First-principles data

PBEsol predicts that the W-Ir-Co compound WIr₂Co (space group #139) (90° magnetic spiral) has a calculated E_gap of 0.00 eV.

Experimentally, Nb2O5 (U3O8 type) has a band gap of 3.3 eV. HSE06 predicts that Nb2O5 (space group Fdd2) has a calculated E_gap of 5.51 eV.

r2SCAN+rVV10 gives sodium lithium calcium chloride (Na₂LiCaCl₅) (space group #36) a calculated E_gap of 5.73 eV.

GW (G0W0 from HSE06) gives potassium lithium fluoride (KLi₂F₃) (space group #71) (+1.6% isotropic strain within the (010) plane) a calculated E_gap of 11.69 eV.